Calculations on NiPtO4 (I41md) with HSE06 yield a calculated band gap of 0.0 eV.
With B3LYP, we obtain for Cu2S (P43212) a calculated band gap of 1.7 eV. When Cu2S (chalcocite, P21/c) is measured, the band gap is 1.2 eV (direct).